First-principles data

- MnSbO4 [I41md]: r²SCAN unit cell volume (24 atoms) 264.2 Å³
- orthorhombic Ti$_5$V$_3$Si$_8$ [Cmmm]: r²SCAN cell volume 442.2 Å³, number of formula units Z 2
- hexagonal molybdenum trifluoride (MoF$_3$) [P6$_3$/mcm]: r²SCAN+U cell volume V (8 atoms) 125.1 Å³, volume per atom 15.64 Å³
- trigonal TmAcNpO$_6$ [P$\bar{3}$1c]: r²SCAN conventional cell volume (Z = 2) 294.5 Å³
- orthorhombic Sr$_2$YTaF$_{12}$ [C222]: GGA-PBEsol unit-cell volume (Z = 2) 445.8 Å³
- green phase Y211: HSE conventional cell volume 490.7 Å³, number of formula units Z 4
- calomel (mercurous chloride): r²SCAN conventional cell volume (8 atoms) 225.8 Å³, volume per atom 28.23 Å³
- tetragonal PuPoO$_4$ [I4$_1$/amd]: r²SCAN+U volume of the unit cell 319.7 Å³, number of atoms in the cell 24
- LaMg4Ir [P3221]: r²SCAN volume of the unit cell 1248 Å³, number of atoms in the cell 54
- tetragonal Sc$_3$Ga$_5$N$_8$ [I$\bar{4}$m2]: HSE unit cell volume (32 atoms) 401.0 Å³, volume per atom 12.53 Å³
- GeBiSbTe4 [R3m, rhombohedral]: DFT-LDA unit cell volume (hexagonal axes) 637.9 Å³, number of formula units Z 3, volume per atom 30.37 Å³
- Cu2SiO3 [Cmc21]: GGA-PBEsol unit cell volume 281.9 Å³, number of atoms in the cell 24
- rhombohedral Ni$_3$Cu$_3$Sn$_2$ [R$\bar{3}$m]: MACE-MPA-0 (machine-learned potential) cell volume V (hexagonal axes) 326.4 Å³, number of atoms in the cell 24
- tetragonal PbSnO$_2$ [P4/nmm]: revPBE+D3(BJ) unit-cell volume (8 atoms) 150.3 Å³
- monoclinic Na$_3$NCl$_6$ [C2/m]: r²SCAN volume of the conventional unit cell (40 atoms) 968.8 Å³
- WRuCo4 [F-43m]: rMS-RPBEl (remark: doubtful) conventional cell volume (24 atoms) 284.3 Å³